Simulation summary

formula  space group  functional  result
Ag6TeS2  C2/m  r²SCAN+rVV10  Ag 4d projected DOS at the Fermi level (states/eV per Ag atom) 0.004; Te 5s projected DOS at the Fermi level (states/eV per Te atom) 0.003; Te 5p projected DOS at the Fermi level (states/eV per Te atom) 0.050; S 3p projected DOS at the Fermi level (states/eV per S atom) 0.013
Y3MgZn8  R3m  r2SCAN  Y 4d projected DOS at the Fermi level (states/eV per Y atom) 0.88; Zn 3d projected DOS at the Fermi level (states/eV per Zn atom) 0.009
Ba3Ta2O7  Cmmm  r²SCAN+rVV10  Ba 5d projected DOS at the Fermi level (states/eV per Ba atom) 0.29; Ta 5d projected DOS at the Fermi level (states/eV per Ta atom) 1.36; O 2p projected DOS at the Fermi level (states/eV per O atom) 0.075
Cs3HgSn4  Pmmn  r2SCAN  Hg 5d projected DOS at the Fermi level (states/eV per Hg atom) 0.016; Sn 5s projected DOS at the Fermi level (states/eV per Sn atom) 0.009; Sn 5p projected DOS at the Fermi level (states/eV per Sn atom) 0.56
Y6Fe  Pnma  r2SCAN  Y 4d projected DOS at the Fermi level (states/eV per Y atom) 0.73; Fe 3d projected DOS at the Fermi level (states/eV per Fe atom) 0.24
Sr3Pd4In4  Immm  r2SCAN  Sr 4d projected DOS at the Fermi level (states/eV per Sr atom) 0.31; Pd 4d projected DOS at the Fermi level (states/eV per Pd atom) 0.16; In 5s projected DOS at the Fermi level (states/eV per In atom) 0.058; In 5p projected DOS at the Fermi level (states/eV per In atom) 0.60
Pd2AlBi  P4/mmm  r2SCAN  Pd 4d projected DOS at the Fermi level (states/eV per Pd atom) 0.19; Al 3p projected DOS at the Fermi level (states/eV per Al atom) 0.37; Bi 6s projected DOS at the Fermi level (states/eV per Bi atom) 0.090; Bi 6p projected DOS at the Fermi level (states/eV per Bi atom) 0.39
La6CoIn  C2/m  r2SCAN  La 5d projected DOS at the Fermi level (states/eV per La atom) 0.90; La 4f projected DOS at the Fermi level (states/eV per La atom) 0.11; Co 3d projected DOS at the Fermi level (states/eV per Co atom) 0.34; In 5s projected DOS at the Fermi level (states/eV per In atom) 0.023; In 5p projected DOS at the Fermi level (states/eV per In atom) 0.60
Ca6AuIn5  Cmmm  r2SCAN  Ca 3d projected DOS at the Fermi level (states/eV per Ca atom) 0.35; Au 5d projected DOS at the Fermi level (states/eV per Au atom) 0.054; In 5s projected DOS at the Fermi level (states/eV per In atom) 0.047; In 5p projected DOS at the Fermi level (states/eV per In atom) 0.54
MoRuB  Pnma  r2SCAN  Mo 4d projected DOS at the Fermi level (states/eV per Mo atom) 0.67; Ru 4d projected DOS at the Fermi level (states/eV per Ru atom) 0.44; B 2p projected DOS at the Fermi level (states/eV per B atom) 0.077
Co6ZnIn5  Cmmm  r2SCAN  Co 3d projected DOS at the Fermi level (states/eV per Co atom) 0.54; Zn 3d projected DOS at the Fermi level (states/eV per Zn atom) 0.012; In 5s projected DOS at the Fermi level (states/eV per In atom) 0.011; In 5p projected DOS at the Fermi level (states/eV per In atom) 0.10
Ti2AuN MAX phase  -  r2SCAN  Ti 3d projected DOS at the Fermi level (states/eV per Ti atom) 0.55; Au 5d projected DOS at the Fermi level (states/eV per Au atom) 0.13; N 2p projected DOS at the Fermi level (states/eV per N atom) 0.038
Sc6ZrSn  P4/mmm  r2SCAN  Sc 3d projected DOS at the Fermi level (states/eV per Sc atom) 0.81; Zr 4d projected DOS at the Fermi level (states/eV per Zr atom) 1.02; Sn 5s projected DOS at the Fermi level (states/eV per Sn atom) 0.020; Sn 5p projected DOS at the Fermi level (states/eV per Sn atom) 0.25
Co2TiIn  Fm-3m  r2SCAN  Co 3d projected DOS at the Fermi level (states/eV per Co atom) 0.28; Ti 3d projected DOS at the Fermi level (states/eV per Ti atom) 0.36; In 5s projected DOS at the Fermi level (states/eV per In atom) 0.008; In 5p projected DOS at the Fermi level (states/eV per In atom) 0.15
YMgHg2  Fm-3m  r2SCAN  Y 4d projected DOS at the Fermi level (states/eV per Y atom) 0.50; Hg 5d projected DOS at the Fermi level (states/eV per Hg atom) 0.014
Fe3Ir2Pt  P4/mmm  r2SCAN  Fe 3d projected DOS at the Fermi level (states/eV per Fe atom) 0.54; Ir 5d projected DOS at the Fermi level (states/eV per Ir atom) 0.45; Pt 5d projected DOS at the Fermi level (states/eV per Pt atom) 0.25
Ba6P2I3Br  C2/m  r²SCAN+rVV10  Ba 5d projected DOS at the Fermi level (states/eV per Ba atom) 0.73; P 3p projected DOS at the Fermi level (states/eV per P atom) 0.051; I 5p projected DOS at the Fermi level (states/eV per I atom) 0.032; Br 4p projected DOS at the Fermi level (states/eV per Br atom) 0.020
Ca3Co4Sn4  I-43m  r2SCAN  Ca 3d projected DOS at the Fermi level (states/eV per Ca atom) 0.35; Co 3d projected DOS at the Fermi level (states/eV per Co atom) 1.30; Sn 5s projected DOS at the Fermi level (states/eV per Sn atom) 0.025; Sn 5p projected DOS at the Fermi level (states/eV per Sn atom) 0.44
Hf6GeBi2  P-62m  r2SCAN  Hf 5d projected DOS at the Fermi level (states/eV per Hf atom) 0.47; Ge 4s projected DOS at the Fermi level (states/eV per Ge atom) 0.010; Ge 4p projected DOS at the Fermi level (states/eV per Ge atom) 0.099; Bi 6s projected DOS at the Fermi level (states/eV per Bi atom) 0.006; Bi 6p projected DOS at the Fermi level (states/eV per Bi atom) 0.055
La2Mg5Zn12  R-3m  r2SCAN  La 5d projected DOS at the Fermi level (states/eV per La atom) 0.82; La 4f projected DOS at the Fermi level (states/eV per La atom) 0.10; Zn 3d projected DOS at the Fermi level (states/eV per Zn atom) 0.005
Te3Se  Cmmm  r²SCAN+rVV10  Te 5s projected DOS at the Fermi level (states/eV per Te atom) 0.035; Te 5p projected DOS at the Fermi level (states/eV per Te atom) 0.51; Se 4p projected DOS at the Fermi level (states/eV per Se atom) 0.58
TaCoB2  Pnma  r2SCAN  Ta 5d projected DOS at the Fermi level (states/eV per Ta atom) 0.37; Co 3d projected DOS at the Fermi level (states/eV per Co atom) 0.70; B 2p projected DOS at the Fermi level (states/eV per B atom) 0.088
CaCu2GaGe  Imm2  r2SCAN  Ca 3d projected DOS at the Fermi level (states/eV per Ca atom) 0.36; Cu 3d projected DOS at the Fermi level (states/eV per Cu atom) 0.11; Ga 4s projected DOS at the Fermi level (states/eV per Ga atom) 0.057; Ga 4p projected DOS at the Fermi level (states/eV per Ga atom) 0.30; Ge 4s projected DOS at the Fermi level (states/eV per Ge atom) 0.030; Ge 4p projected DOS at the Fermi level (states/eV per Ge atom) 0.45
PbPdNpSe3  P21/m  r²SCAN+rVV10  Pb 6s projected DOS at the Fermi level (states/eV per Pb atom) 0.002; Pb 6p projected DOS at the Fermi level (states/eV per Pb atom) 0.009; Pd 4d projected DOS at the Fermi level (states/eV per Pd atom) 0.10; Np 6d projected DOS at the Fermi level (states/eV per Np atom) 0.024; Np 5f projected DOS at the Fermi level (states/eV per Np atom) 0.30; Se 4p projected DOS at the Fermi level (states/eV per Se atom) 0.038